{"formula": "LiCeNp₂Se₄", "sg": "P2/m", "xc": "r2SCAN meta-GGA", "unit cell volume [Å³]": 207.5, "number of atoms in the cell": 8}
{"formula": "AgGaP₂SeS₅", "sg": "P1", "xc": "r2SCAN+D3(BJ)", "unit cell volume (10 atoms) [Å³]": 208.0}
{"formula": "Ni₂TiSn", "sg": "Fm3̄m", "xc": "LAK", "unit cell volume (Z = 4) [Å³]": 233.3, "volume per atom [Å³]": 14.58}
{"formula": "Rh2ZrS5", "sg": "R-3c", "xc": "r2SCAN+rVV10", "unit cell volume (hexagonal axes, Z = 18) [Å³]": 2661}